DFT results

When orthorhombic FeNi2 intermetallic (Cmmm, orthorhombic) is calculated with DFT-PBE, the total spin moment is 4.03 μB per formula unit.
We ran r²SCAN+U on fresnoite-type Rb2V3O8 and found that its total spin moment is 1.00 μB per formula unit.
When Cs2NaAlBi2 (Ibam) is calculated with DFT-PBE, the total spin moment is 0.00 μB per formula unit.
We ran r²SCAN+D3 on C15 HfV2 (Fd-3m) and found that its total spin moment is 0.79 μB per formula unit.
We ran r²SCAN+U on CoRh2O4 (Fd-3m) and found that its total spin moment is 0.00 μB per formula unit.
We ran r²SCAN+rVV10 on orthorhombic CaSn2O3 (calcium tin oxide) (Pnma, orthorhombic) and found that its total spin moment is 0.00 μB per formula unit.
We ran r²SCAN+rVV10 on trigonal La3O2NBr2 (P3m1, trigonal) and found that its total spin moment is 0.00 μB per formula unit.
When rhombohedral NiGaSn2O6 (nickel gallium tin oxide) (R3, rhombohedral) is calculated with DFT-PBEsol (remark: another spin order may be lower), the total spin moment is 1.44 μB per formula unit.
We ran HSE03 on orthorhombic Cs2CoSe2 (cesium cobalt selenide) (Ibam, orthorhombic) (remark: not the ground state) and found that its total spin moment is 3.0 μB per formula unit.
When orthorhombic SrScCrO4 (strontium scandium chromium oxide) (Pnma, orthorhombic) is calculated with DFT-r2SCAN, the total spin moment is 0.00 μB per formula unit.
We ran DFT-r2SCAN on rhombohedral TlAgO2 (thallium silver oxide) (R-3m, rhombohedral) and found that its total spin moment is 0.00 μB per formula unit.
We ran DFT-r2SCAN on ScZr2N2 (R-3m) (remark: the magnetic order is undecided) and found that its total spin moment is 0.46 μB per formula unit.
We ran DFT-HSE06 on tetragonal YbBiO4 (ytterbium bismuth oxide) (I41/a, tetragonal) and found that its total spin moment is 0.00 μB per formula unit.
We ran r²SCAN+rVV10 on AgTi2TaS6 (R-3) and found that its total spin moment is 0.00 μB per formula unit.
We ran DFT-HSE06 on rhombohedral aluminum fluoride and found that its total spin moment is 0.00 μB per formula unit.
When monoclinic CsVTe2 (cesium vanadium telluride) (C2/c, monoclinic) is calculated with DFT-r2SCAN (remark: the magnetic order is undecided), the total spin moment is 2.0 μB per formula unit.